DFT results

Y2AuGe2 (C2/m) was studied in r²SCAN, where its ΔE_f equals -0.89 eV per atom. YLiKF5 (P21/c) was studied in r²SCAN, where its C44 equals 27.4 GPa, its C55 equals 37.8 GPa, its C66 equals 24.5 GPa, its C15 equals 7.8 GPa, its C25 equals 3.2 GPa and its C35 equals 14.9 GPa. Within r²SCAN+rVV10 with HSE06 band edges, rhombohedral KSmS2 (0001)/hexagonal molybdenum ditelluride (0001) (remark: 4f levels left out) is found to have a valence band lineup (film measured from the substrate) of 0.731 eV and a conduction band lineup (film measured from the substrate) of 2.61 eV. Within HSE, a Li_Ca center in InCa3P3 (Pnma) (4c site (0.27, 0.25, 0.29)) (remark: further charges may be stable) is found to have a transition level ε(0/-) measured from the VBM of 0.02 eV and a transition level ε(0/-) measured down from the CBM of 1.66 eV.